Computed values

We ran MACE-MPA-0 (machine-learned potential) on CoTi3Zr3SeS in P-6 and found that its unit cell volume is 151.4 Å³, its number of atoms in the cell is 9 and its volume per atom is 16.82 Å³.
When CsAuZn intermetallic in R-3m is calculated with DFT-r2SCAN, the cell volume V (hexagonal axes, 18 atoms) is 621.0 Å³.
We ran r2SCAN+rVV10 on HfZrSe2 in P-6m2 and found that its unit-cell volume is 78.08 Å³ and its number of formula units Z is 1.
We ran DFT-PBEsol on the titanium iridium arsenide TiIrAs in P-62m and found that its conventional cell volume is 134.9 Å³, its number of formula units Z is 3 and its volume per atom is 14.99 Å³.